First-principles data

We ran r2SCAN+rVV10 on tetragonal K₂MgSnPo₄ (space group I4̄2m) and found that its shortest Sn–Po bond length is 2.88 Å, its shortest Mg–Po bond length is 2.93 Å and its nearest-neighbour spacing d(K–K) is 3.70 Å.
When hexagonal hafnium molybdenum sulfide (Hf₉Mo₄S) (space group P6₃/mmc) is calculated with DFT-r2SCAN, the shortest Hf–S bond length is 2.66 Å, the nearest-neighbour spacing d(Mo–Mo) is 2.69 Å and the shortest Hf–Mo bond length is 2.86 Å.
We ran r2SCAN+U on tetragonal barium iron oxide (Ba₂Fe₂O₅) (space group P4/mmm) and found that its shortest Fe–O bond length is 1.89 Å and its shortest Ba–O bond length is 2.73 Å.
When monoclinic C₁₂H₆N₄ (space group P2₁/c) is calculated with r2SCAN+rVV10, the shortest C–H bond length is 1.08 Å and the shortest C–N bond length is 1.16 Å.
We ran DFT-r2SCAN on Li5TcN4 (space group Pmmn) and found that its shortest Tc–N bond length is 1.80 Å and its shortest Li–N bond length is 2.04 Å.
When triclinic sodium silver cerium chloride (Na₂AgCeCl₈) (space group P1̄) is calculated with r2SCAN+rVV10, the shortest Ag–Cl bond length is 2.42 Å, the shortest Ce–Cl bond length is 2.59 Å and the shortest Na–Cl bond length is 2.71 Å.
When tetragonal CaYbGe₂N₄ (space group I4̄) is calculated with DFT-r2SCAN, the shortest Ge–N bond length is 1.87 Å, the shortest Ca–N bond length is 2.41 Å and the shortest Yb–N bond length is 2.41 Å.
We ran DFT-r2SCAN on orthorhombic calcium copper palladium nitride (Ca₂CuPdN₂) (space group Pmmm) and found that its shortest Cu–N bond length is 1.83 Å, its shortest Pd–N bond length is 1.91 Å and its shortest Ca–N bond length is 2.52 Å.
We ran DFT-r2SCAN on CaYCuAu (space group Amm2) and found that its shortest Cu–Au bond length is 2.74 Å, its shortest Y–Au bond length is 2.99 Å and its shortest Ca–Cu bond length is 3.01 Å.
We ran DFT-r2SCAN on rhombohedral Cr-Ga compound CrGa (space group R3̄m) and found that its shortest Cr–Ga bond length is 2.58 Å and its nearest-neighbour spacing d(Cr–Cr) is 2.62 Å.
When orthorhombic potassium sodium selenide (KNaSe) (space group Pnma) is calculated with r2SCAN+rVV10, the shortest Na–Se bond length is 2.91 Å and the shortest K–Se bond length is 3.30 Å.
When tetragonal lanthanum bismuth plutonium oxide (LaBiPuO₂) (space group I4mm) is calculated with DFT-r2SCAN, the shortest Pu–O bond length is 2.32 Å, the shortest La–O bond length is 2.37 Å and the shortest Bi–Pu bond length is 3.59 Å.
When trigonal barium iron plutonium oxide (BaFePuO₆) (space group P3̄1c) is calculated with r2SCAN+U, the shortest Pu–O bond length is 2.00 Å, the shortest Fe–O bond length is 2.03 Å and the shortest Ba–O bond length is 2.69 Å.
We ran DFT-r2SCAN on tetragonal beryllium zinc tin arsenide (BeZnSn₂As₄) (space group I4̄2m) and found that its shortest Be–As bond length is 2.28 Å, its shortest Zn–As bond length is 2.47 Å and its shortest Sn–As bond length is 2.62 Å.
When Na2AgICl6 (space group P1) is calculated with r2SCAN+rVV10, the shortest Ag–Cl bond length is 2.45 Å, the shortest I–Cl bond length is 2.48 Å and the shortest Na–Cl bond length is 2.63 Å.
When orthorhombic NiSbO(PO₄)₂ (space group Pnma) is calculated with r2SCAN+U, the shortest P–O bond length is 1.52 Å, the shortest Ni–O bond length is 1.85 Å and the shortest Sb–O bond length is 1.92 Å.